First-principles data

| Compound | Symmetry | Functional | Result |
|---|---|---|---|
| Ti2V2Pt | I4/mmm | HSE06 | unit cell volume (Z = 2) 146.4 Å³; volume per atom 14.64 Å³ |
| MgCd4O5 | I-4 | r²SCAN | unit cell volume (20 atoms) 305.4 Å³ |
| Zr2TiHfSe8 | #21 | MACE-MPA-0 (machine-learned potential) | unit cell volume 641.5 Å³; number of formula units Z 2 |
| FeLa3Ge | #99 | AM05 | unit cell volume 132.6 Å³; number of atoms in the cell 5 |
| CaLiGa3 | I-4m2 | PET-MAD-S 1.6 (machine-learned potential) | unit cell volume 193.6 Å³; number of atoms in the cell 10 |
| AuNa4Cl3 | #221 | HSE06 | unit cell volume (8 atoms) 194.7 Å³ |
| Au4NiY | #216 | WC | unit cell volume (24 atoms) 442.3 Å³ |
| W15FeB16 | C2 | r²SCAN | unit cell volume (64 atoms) 656.6 Å³; volume per atom 10.26 Å³ |
| Zn3O3H4 | #44 | r²SCAN | unit cell volume (20 atoms) 209.4 Å³ |
| MoTaN2 | #187 | PBEsol | unit cell volume (4 atoms) 41.13 Å³ |
| TiTa2Mo6 | P-31m | PBEsol | unit cell volume (Z = 1) 142.2 Å³ |
| BaB6 (barium boride) | #221 | rVV10 | unit cell volume 78.12 Å³; number of atoms in the cell 7; volume per atom 11.16 Å³ |
| B2 AgSc | Pm-3m | r²SCAN | unit cell volume (2 atoms) 39.91 Å³ |
| Fe3Mn2Li5O10 | #15 | r2SCAN+U | unit cell volume (Z = 4) 716.8 Å³ |
| CuPt-ordered GaP0.5As0.5 | #160 | PBEsol+D3(BJ) | unit cell volume (hexagonal axes, 12 atoms) 254.5 Å³; volume per atom 21.21 Å³ |
| ScAuSTe | #160 | PBE+D3(BJ) | unit cell volume (hexagonal axes, 12 atoms) 311.4 Å³; volume per atom 25.95 Å³ |
| Al2LiNaSe4 | #6 | HSEsol | unit cell volume 197.4 Å³; number of formula units Z 1; volume per atom 24.67 Å³ |
| Ti2TaRe3 | P3m1 | r2SCAN+D3(BJ)+SOC | unit cell volume (Z = 1) 91.35 Å³; volume per atom 15.23 Å³ |
| ZrSr6O8 | #225 | PBEsol | unit cell volume 1028 Å³; number of atoms in the cell 60 |
| Na3TaS4 | I-42m | SevenNet-0 (machine-learned potential) | unit cell volume 461.3 Å³; number of atoms in the cell 16 |
| MgY3S | Pm-3m | SCAN+rVV10 | unit cell volume 142.0 Å³; number of atoms in the cell 5; volume per atom 28.39 Å³ |
| Cu2SrO3 | #59 | r²SCAN | unit cell volume (12 atoms) 158.2 Å³ |
| rhombohedral antimony(III) selenide | - | PBE+D3(BJ) | unit cell volume (hexagonal axes, Z = 3) 393.0 Å³ |
| Zn2SnSe4 | I-4 | MACE-MPA-0 (machine-learned potential) | unit cell volume (14 atoms) 375.1 Å³ |